With HSE06, we obtain for a nitrogen dopant on an oxygen site neighboring a germanium dopant on an aluminum site in α-Al2O3 (R-3c) a binding energy (positive if they attract) (Fermi level at mid-gap) of 1.37 eV and a binding energy (positive if they attract) (between neutral defects) of 4.38 eV.

Calculations on a lutetium dopant on a hafnium site neighboring a carbon dopant on an oxygen site in monoclinic HfO2 with r2SCAN yield a binding energy (positive if they attract) (C_O(+4) + Lu_Hf(-1) → C_O–Lu_Hf(+3)) of 1.08 eV, a binding energy (positive if they attract) (C_O(+3) + Lu_Hf(-1) → C_O–Lu_Hf(+2)) of 1.04 eV, a binding energy (positive if they attract) (C_O(+1) + Lu_Hf(-1) → C_O–Lu_Hf(0)) of 0.51 eV and a binding energy (positive if they attract) (C_O(-2) + Lu_Hf(-1) → C_O–Lu_Hf(-3)) of -0.85 eV.